Simulation summary

Within DFT (LDA), Pd$_3$In (Fm$\bar{3}$m) is found to have a cell volume per atom of 15.3 Å³ per atom.